formula & symmetry & theory & vibrational entropy (50 K) [J/(mol K)] & vibrational entropy (100 K) [J/(mol K)] & vibrational entropy (200 K) [J/(mol K)] & vibrational entropy (298 K) [J/(mol K)] & vibrational entropy (600 K) [J/(mol K)] & vibrational entropy (1000 K) [J/(mol K)] \\
\hline
YHf2F11 & Ibam & r2SCAN & 29 & 98 & 235 & 344 & 566 & 739 \\